Calculated properties

At the r2SCAN+rVV10, with independent particles level, NaCl-type SeZr shows an extinction coefficient κ of the film at a wavelength of 365 nm of 1.48 and a film refractive index at 365 nm of 0.61.
According to r2SCAN with spin–orbit coupling, tantalum niobium vanadium oxide (TaNbVO6) (space group P-31c) has a m_orb(Ta) for M ∥ [120] of -0.003 Bohr magnetons and a m_orb(V) for M ∥ [120] of -0.031 Bohr magnetons.
According to r²SCAN, CMg2NZr4 (space group P-3m1) has a modulus of rigidity (G) of 53.4 GPa, a Young's modulus of 136 GPa, a Poisson's ratio (μ) of 0.27, a mass density of 4.89 g/cc, a B of 98.4 GPa and a universal anisotropy factor AU of 1.4.
According to r2SCAN+U, FFeO3Te (space group P21/c) (at 600 kelvin) has a median mean free path Λ of thermal energy carriers of 21 nm, a median speed of heat-carrying phonons of 2.5 km/s and a median relaxation time of heat-carrying phonons of 6.9 ps.
At the HSE06+D3 level, magnesium lead iodide (MgPb2I6) (space group C2/m) shows an a-axis lattice constant of 16.50 Å, a lattice parameter b of 4.425 Å, a unit cell dimension c of 10.59 Å, a mass density of 5.312 g/cc, an average nearest-neighbor distance of 3.058 Å and a lattice angle β of the conventional cell of 104.1 degrees.
At the HSE level, C8H10O8 (space group P21/c) shows a calculated smallest direct gap of 3.05 eV and a calculated band gap including spin-orbit coupling of 2.98 eV.
According to r²SCAN, intermetallic Hf3ScBi2 (space group P-4m2) has a volume of 23.8 Å³ per atom.
At the r²SCAN level, a random solid solution of SrxRu1−xO (x = 0.938) (space group Fm-3m) shows a mean nearest-neighbor Sr–O bond distance of 2.56 Å and a mean nearest-neighbor Ru–O bond distance of 2.36 Å.
At the r2SCAN+rVV10 level, the cubic ThRh3(110)/cubic FeNi3(110) interface shows a work of separation of 4.40 J/m², a closest atomic contact across the interface of 2.38 Å and a contact potential difference Φ(film) − Φ(substrate) of 0.19 eV.
At the PBEsol+DMFT at 600 K with J = 0.45 eV and a fixed double counting level, L21 CrRu2Si (j: 0.45, double counting: fixed, bands: pbesol, kelvin: 600) shows a proportion of states on the magnetic ions at the poorer edge of the DMFT band gap, defined as 0 if the gap is absent or set by a broad band of 0.00 %.
According to r²SCAN, the (213) surface of BaSm2FeTe5 (space group I4/mcm) (remark: may be polar) has an E_surf of 0.40 J/m².
At the r²SCAN level, Sc3Pd5In (space group P63/mcm) shows a reflectivity (450 nm) of 43 %, a reflectivity (550 nm) of 44 %, a reflectivity (633 nm) of 52 % and a reflectivity (650 nm) of 54 %.
At the r²SCAN level, intermetallic Mg3RhAg (space group Cmcm) shows a color coordinate L* of 78, a colour parameter a* of 8, a yellowness (b*) of 0.00 and a C*ab of 8.
According to r²SCAN, CCaSi2W2 (space group P4/mmm) has a product of resistivity and electron mean free path along the least favourable axis of 31.2 ×10⁻¹⁶ Ω m².
According to r2SCAN+U, cobalt gallium rhodium oxide (CoGaRhO4) (space group P4122) has a modulus of rigidity (G) of 72.1 GPa, a Young's modulus of 193 GPa, a Poisson's ratio (μ) of 0.34, a mass density of 6.53 g/cc, a B of 198 GPa and a universal anisotropy factor AU of 0.30.
At the r²SCAN level, the (100) surface of Sr2Pd2Al (space group Fdd2) (5.1 Å film) shows a vacuum work function of 2.78 eV.
According to HSE, platinum indium silicide (Pt6InSi) (space group P4/mmm) (remark: without LO-TO splitting) has a top zone-centre optical mode of 209 1/cm.
According to HSE, intermetallic ScZr2Al (space group P4/mmm) (remark: doubtful: it includes the strain energy of another functional's geometry) has a formation energy of -0.23 eV atom⁻¹.
According to r²SCAN, a-Mo74Si26 (remark: a learned potential made the glass) has a ρ of 8.60 g/cc.
According to RPA+ on r2SCAN's orbitals, Zr migration by the interstitial mechanism in Ga2O3 (β-phase, charge +4) (remark: In r2SCAN a form with the displaced host atom further from the guest, or the host further rearranged, lies up to 0.2 eV below the lowest compact form; this method missed its lab check) has an E_mig for diffusion along [0 1 0] of 1.42 eV.
According to r²SCAN, aluminum chromium nitride (Al2Cr3N6) (space group P6322) has a mass density of 5.29 g/cc, a formation energy ΔEcp relative to the most competing phases of 259 meV per atom and an E_coh of 5.02 eV atom⁻¹.
At the r2SCAN+rVV10 level, BaAuScTe2Se (space group Cmcm) shows an electric field gradient Vzz at Ba of 1.35 ×10²¹ V/m², an abs(CQ) for Ba of 7.73 MHz, a maximum barium nuclear quadrupole resonance (NQR) frequency of 3.88 MHz, an electric field gradient Vzz at Sc of 1.74 ×10²¹ V/m² and a ηQ(Sc) of 0.42.
At the r2SCAN with HSE06 band edges level, interstitial O in ZnTa2O6 (space group P42/mnm) (in the growth that favours it most) shows an E_form at the VBM (q = 0) of 2.88 eV, an E_form at the VBM (q = -1) of 5.43 eV and an E_form at the VBM (q = -2) of 7.81 eV.
According to HSE06+BSE, Li2PtH6 (space group Fm-3m) (+2% uniaxial strain along [110], other dimensions held) has a refractive index at λ = 589 nm from the Bethe–Salpeter equation of 2.247.